PBE+D3(BJ) gives CdBr2 (P63mc) a volume of the unit cell of 173.7 Å³ and a number of formula units Z of 2.
SCAN+rVV10 predicts that BaSn₃Pd (I4mm) has a cell volume V of 266.5 Å³, a number of atoms in the cell of 10 and a volume per atom of 26.65 Å³.
WC predicts that Al₂CO (I4̄2d) has a unit cell volume (16 atoms) of 180.5 Å³ and a volume per atom of 11.28 Å³.
MACE-MPA-0 (machine-learned potential) gives TaFe4Cd (F-43m) a unit cell volume (24 atoms) of 326.7 Å³.
vdW-DF3-opt2 predicts that TlIrO₄ (P2/m) has a cell volume V (Z = 1) of 76.26 Å³.
PBE0 predicts that cadmoindite (CdIn₂S₄) has a volume of the conventional unit cell of 1295 Å³ and a number of formula units Z of 8.
GGA-PBEsol gives K₂FeRuO₆ (R3̄m) a unit cell volume (hexagonal axes, Z = 6) of 679.0 Å³ and a volume per atom of 11.32 Å³.
r2SCAN+D4 predicts that BSb (F4̄3m) has a cell volume (Z = 4) of 143.8 Å³.
PET-OMat-S (machine-learned potential) predicts that HfTiMo₂Si₄ (Pm) has a unit cell volume (8 atoms) of 120.9 Å³ and a volume per atom of 15.11 Å³.
r2SCAN meta-GGA predicts that beta-Ti3Au (Pm-3n) has a unit cell volume (8 atoms) of 131.6 Å³.
r2SCAN meta-GGA gives BaTeO₃ (P1̄) a unit cell volume (40 atoms) of 758.4 Å³.
GGA-PBEsol predicts that AgAlHBr₃ (P1) has a volume of the conventional unit cell (6 atoms) of 169.2 Å³.
GGA-PBE gives luberoite (Pt₅Se₄) a unit cell volume (18 atoms) of 345.4 Å³.
vdW-DF2 predicts that CoB (Pnma) has a unit-cell volume of 65.28 Å³, a number of formula units Z of 4 and a volume per atom of 8.160 Å³.
GGA-PBE predicts that Li5Hf2B2 (P-6m2) has a unit-cell volume of 157.8 Å³ and a number of formula units Z of 1.
HSE06 hybrid DFT predicts that InGa2AlSb2As2 (Cm) has a unit cell volume of 436.0 Å³ and a number of formula units Z of 2.